First-principles data

We ran OFR2 on Ti$_{2}$LiSb$_{3}$ in P$\bar{4}$m2, No. 115 and found that its unit cell volume is 119.7 Å³ and its number of formula units Z is 1.

When Mg4Zr4ZnCd in Cmmm is calculated with HSE06, the unit cell volume is 426.5 Å³ and the number of formula units Z is 2.

We ran r2SCAN0 on LiBePO$_{2}$F$_{4}$ in Fdd2, No. 43 and found that its unit cell volume is 1110 Å³ and its number of atoms in the cell is 72.

When clinohedrite (CaZnSiO$_{4}$·H$_{2}$O) is calculated with r²SCAN, the unit cell volume is 427.2 Å³ and the number of atoms in the cell is 40.

We ran PET-OMAD-S (machine-learned potential) on RuGeSi in P4/nmm, No. 129 and found that its unit cell volume is 89.64 Å³ and its number of formula units Z is 2.

When MgZn$_{3}$Se$_{3}$Te in Amm2, No. 38 is calculated with HSE06, the unit cell volume is 405.7 Å³, the number of formula units Z is 2 and the volume per atom is 25.36 Å³.

When GeSSe in P3m1, No. 156 is calculated with r2SCAN+rVV10, the unit cell volume is 64.15 Å³ and the number of formula units Z is 1.

When Hf$_{6}$FeSn$_{2}$ in P$\bar{6}$2m, No. 189 is calculated with HSE06, the unit cell volume (Z = 1) is 186.2 Å³.